Calculated properties

HSE06 gives Rb2AgPdCl5 (space group I4mm) a formation energy of -1.23 eV/atom. PBE predicts that Cs2Ba8Pt3Au7 (space group Amm2) has a formation energy of -0.66 eV/atom.